First-principles data

CsUZrTe<sub>5</sub> [Pmma, no. 51], neutral U monovacancy, 32-atom supercell, elemental reference states; GGA-PBEsol; ΔE<sub>f</sub> 3.0 eV
Hg6SSe5 [Cm], neutral Hg vacancy (site 2 of 6), 24-atom cell, from the pure elements; mBEEF (remark: doubtful: it includes the strain energy of another functional's geometry); ΔE<sub>f</sub> 1.8 eV